Calculated properties

Ag5Te3 (I4/mcm, no. 140) was studied in r²SCAN+rVV10, where its V/N equals 24.4 Å3/atom.

Within r2SCAN, the Mössbauer hyperfine parameters of 119Sn in HfIrRhSn (I-4m2, no. 119) is found to have a δ(Sn) relative to CaSnO3 or SnO2 of 1.28 mm/s, a QS(Sn) of -0.43 mm/s, a principal EFG component Vzz at the Sn site of 5.14 ×10²¹ V/m² and an EFG asymmetry parameter η at the Sn site of 0.00.